First-principles data

Within r²SCAN, rhombohedral Sc<sub>4</sub>CP<sub>2</sub> in R-3m is found to have a photon-energy span of the hyperbolic band of 0.00 eV, a C* (CIE L*C*h) of 7, a perceptual lightness L* of 70, a redness (a*) of -1, a b* value of 7 and a total solar absorptance of a smooth, flat surface of 54 %.

Within rev-vdW-DF2, a Te<sub>P</sub> center (site 4 of 6) in triclinic RuP<sub>3</sub> in P-1 (1 in 36) (remark: doubtful: it includes the strain energy of another functional's geometry) is found to have a substitutional energy of 2.91 eV.

Within r²SCAN+rVV10, I4/mcm TlInTe<sub>2</sub>(110)/P4/nmm Ba<sub>2</sub>OTe(001) is found to have a separation work of 0.28 J/m2, a shortest film–substrate distance of 3.41 Å and an interface dipole (ID) of 0.36 eV.

Within r²SCAN, orthorhombic TiMoB in Cmcm is found to have a crystallographic density D<sub>x</sub> of 7.04 g/cm^3, an E<sub>compound</sub> − E<sub>competing</sub> phases of 3 meV per atom, an atomisation energy per atom of 6.13 eV/atom and a Fermi-level density of states of 0.47 per eV per atom.

Within r²SCAN+SOC, orthorhombic CuGaTeSe in I2<sub>1</sub>2<sub>1</sub>2<sub>1</sub> (remark: The undoped crystal's own electrons and holes change the coefficient by 10 μV/K or more up to 10¹⁸ per cm³ at 600 K and up to 10¹⁹ at 900 K, and the second set's often at heavier doping and lower temperature too. Those values, of which some even have their sign reversed, hang on the gap, and on giving electrons and holes the same relaxation time. r2SCAN usually makes a gap too narrow. HSE06 gives these bands a gap of 1.09 eV) is found to have an intrinsic S<sub>aa</sub>(300 K) of -575 μV K⁻¹, an intrinsic S<sub>aa</sub>(600 K) of -286 μV K⁻¹, an intrinsic S<sub>aa</sub>(900 K) of -196 μV K⁻¹, an intrinsic S<sub>bb</sub>(300 K) of -584 μV K⁻¹, an intrinsic S<sub>bb</sub>(600 K) of -283 μV K⁻¹ and an intrinsic S<sub>bb</sub>(900 K) of -195 μV K⁻¹.

Within HSE, monoclinic Tl<sub>2</sub>DyScS<sub>4</sub> in P2/m (remark: 4f levels left out) is found to have a calculated min. direct gap of 2.04 eV, a bandgap calculated with spin–orbit coupling (SOC) of 1.38 eV and a calculated direct gap E<sub>g</sub>,dir with spin-orbit coupling included of 1.99 eV.

monoclinic Ba<sub>3</sub>RhCu in P2<sub>1</sub>/m was studied in r²SCAN, where its ε<sub>2</sub> at 3 eV excluding the intraband (Drude) term equals 8.8 and its ε<sub>2</sub> at 5 eV excluding the intraband (Drude) term equals 2.6.

Within r²SCAN, LiLa2HO3 in Immm is found to have a r.m.s. amplitude of vibration of oxygen parallel to the a axis at 298 K of 0.097 Å, an O rms displacement from equilibrium along b, ⟨u_b²⟩^(1/2), at 298 K of 0.088 Å, an rms thermal displacement of O atoms parallel to c at 298 K of 0.083 Å, a r.m.s. amplitude of vibration of hydrogen parallel to the a axis at 298 K of 0.120 Å, a H rms displacement from equilibrium along b, ⟨u_b²⟩^(1/2), at 298 K of 0.140 Å and an rms thermal displacement of H atoms parallel to c at 298 K of 0.167 Å.

orthorhombic ScTeS in Cmcm was studied in r²SCAN+rVV10, where its C<sub>abs</sub>/V of a small sphere in water (400–700 nm) equals 14 μm²/μm³ and its C<sub>abs</sub>/V of a small sphere in water (700–1350 nm) equals 7.6 μm²/μm³.

YCo3Ag3 in Cmcm was studied in r²SCAN, where its E<sub>f</sub> equals -0.09 eV/atom.

Within r²SCAN, cubic ordered GaAs<sub>0.875</sub>P<sub>0.125</sub> in F-43m is found to have a Fröhlich coupling constant α for electrons of 0.064, a conduction-band polaron binding energy of 2.4 meV, a polaron effective mass m*<sub>p</sub> (electron) of 0.065 m0, a Fröhlich polaron coupling constant for holes of 0.155, a hole-polaron binding energy E<sub>b</sub> of 5.8 meV and a polaron-renormalised hole mass of 0.40 m0.

monoclinic ZnGa<sub>2</sub>TeO<sub>6</sub> in C2/c was studied in r²SCAN shifted to the HSE06 gap, where its b-axis refractive index at 589 nm equals 2.02, its n(589 nm) for E ⊥ bc equals 2.10 and its c-axis refractive index at 589 nm equals 2.14.

Within HSE, VMo3Se8 in P-6m2 is found to have an ε<sub>∞</sub> of 13.7, a refractive index of 3.70, a linear birefringence of 1.566, a reflectance R (hν < E<sub>g</sub>) of 0.330 and an electronic polarizability volume of 47.9 Å³ per formula unit.

Within r²SCAN+rVV10, monoclinic Tl<sub>2</sub>UGeSe<sub>4</sub> in P2/m is found to have a valence-band separation E<sub>v1</sub> − E<sub>v2</sub> within the VBM spin channel of 0.30 eV.

Within HSE, SrPtSn in P21/c is found to have a calculated E<sub>g</sub> of 0.00 eV.

triclinic KGeTaS<sub>5</sub> in P-1 was studied in HSE, where its calculated E<sub>g</sub> equals 1.67 eV.

orthorhombic Y<sub>2</sub>Ag<sub>7</sub> in Cmcm was studied in r²SCAN, where its ε<sub>2</sub> at 3 eV excluding the intraband (Drude) term equals 7.3 and its ε<sub>2</sub> at 5 eV excluding the intraband (Drude) term equals 5.9.

orthorhombic YPd in Cmcm was studied in r²SCAN, where its elastic tensor component C<sub>11</sub> equals 106 GPa, its elastic tensor component C<sub>12</sub> equals 61.5 GPa, its elastic tensor component C<sub>13</sub> equals 76.6 GPa, its elastic tensor component C<sub>22</sub> equals 136 GPa, its elastic tensor component C<sub>23</sub> equals 84.4 GPa and its elastic tensor component C<sub>33</sub> equals 122 GPa.

orthorhombic Zn<sub>2</sub>PdO<sub>4</sub> in Imma was studied in r²SCAN, where its Zn root mean square displacement (1D RMSD) at 0 K equals 0.042 Å, its Pd root mean square displacement (1D RMSD) at 0 K equals 0.029 Å and its O root mean square displacement (1D RMSD) at 0 K equals 0.052 Å.

monoclinic V<sub>5</sub>W<sub>5</sub>Si<sub>6</sub> in Cm was studied in r²SCAN, where its mean Bader effective charge Q<sub>B</sub> of V equals 0.92 e, its mean Bader effective charge Q<sub>B</sub> of W equals 0.08 e and its mean Bader effective charge Q<sub>B</sub> of Si equals -0.84 e.

rhombohedral Ca<sub>3</sub>Pd<sub>2</sub>Zn<sub>7</sub> in R-3m was studied in r²SCAN, where its ε<sub>2</sub> at 0.5 eV excluding the intraband (Drude) term equals 175, its ε<sub>2</sub> at 0.75 eV excluding the intraband (Drude) term equals 76, its ε<sub>2</sub> at 1 eV excluding the intraband (Drude) term equals 36, its ε<sub>2</sub> at 1.25 eV excluding the intraband (Drude) term equals 27, its ε<sub>2</sub> at 1.5 eV excluding the intraband (Drude) term equals 19 and its ε<sub>2</sub> at 2 eV excluding the intraband (Drude) term equals 10.

The (101) facet of tetragonal K<sub>4</sub>ThMo<sub>4</sub>O<sub>16</sub> in I4<sub>1</sub>/a (terminated by O (out of KO) over K (out of KMo), Mo (out of KMo), 2 O, O, O, K (out of KO) and 2 O, from the bulk band edges) was studied in HSE, where its surface ionisation energy equals 7.78 eV.

Within r²SCAN, tetragonal Ni<sub>2</sub>Cu<sub>3</sub>Zn<sub>4</sub>Ga in P4/mmm is found to have a volume per atom of 12.2 Å^3/atom.

Within r²SCAN+U+rVV10, CrVF8 in Cmcm (remark: the magnetic order is undecided) is found to have a maximum atomic magnetic moment μ<sub>max</sub> of 2.39 Bohr magnetons, a saturation magnetization of 0.27 T and a magnetic energy difference ΔE = E<sub>other</sub> − E<sub>FM</sub> (lowest-energy other order) of 0.0 meV per magnetic atom.

Within r²SCAN, BiAlO4 in Cmmm is found to have an effective hole mass parallel to a of 1.2 m0, a hole effective mass along [010] of 1.7 m0 and a hole eff. mass (c direction) of 1.8 m0.

Within r²SCAN+rVV10, P4/nmm PrSF(001) on I4/mcm SrS2(112) is found to have a separation work of 0.59 J/m2, a shortest film–substrate distance of 2.76 Å and an interface dipole (ID) of 0.67 eV.

Within r²SCAN+rVV10, monoclinic HfTiMnNiSi<sub>2</sub> in P2<sub>1</sub>/m is found to have a shear modulus μ of 106 GPa and an E of 261 GPa.

Within r²SCAN, rhombohedral Cu<sub>3</sub>Sn<sub>4</sub> in R-3m is found to have a mean Bader effective charge Q<sub>B</sub> of Cu of -0.27 e and a mean Bader effective charge Q<sub>B</sub> of Sn of 0.21 e.

SrF<sub>2</sub>(111) covered by Cu(001) was studied in r²SCAN+rVV10 with HSE06 band edges, where its barrier height Φ<sub>Bn</sub> equals 3.38 eV.

monoclinic CsTl<sub>2</sub>TiBr<sub>6</sub> in C2/m was studied in r²SCAN+U+rVV10, where its density-of-states mass of conduction electrons equals 7.8 m0, its effective density of states for electrons at room temperature equals 5.4e+20 per cm³, its splitting between the lowest CB and the next like-spin CB equals 0.00 eV, its effective mass (holes) equals 6.0 m0, its density-of-states mass m<sub>d</sub>* for holes equals 7.1 m0 and its effective density of states at the valence band edge at room temperature equals 4.7e+20 per cm³.

Within r²SCAN, orthorhombic Hf<sub>4</sub>Al<sub>11</sub>Si in Pmmm is found to have a volume per atom of 16.6 Å^3/atom.

monoclinic PdNpI<sub>6</sub> in C2/m was studied in r²SCAN+rVV10, where its shortest Pd–I bond length equals 2.66 Å and its shortest Np–I bond length equals 2.92 Å.